First-principles data

## AgMnS₂ [C2/m]
r2SCAN+SOC results
magnetocrystalline energy: 0.16 meV per magnetic atom

## Ni9Ga2Ge [P4/mmm]
r2SCAN+SOC results
magnetocrystalline energy: -0.0005 meV per magnetic atom
μ₀M_spin: 0.20 T

## Ti₃FeCo₂ [P-3m1]
r2SCAN+SOC results
magnetocrystalline energy: 0.0025 meV per magnetic atom
μ₀H_K: 0.14 T
magnetic hardness parameter: 0.52
theoretical maximum energy product: 14 kJ/m³
μ₀M_spin: 0.27 T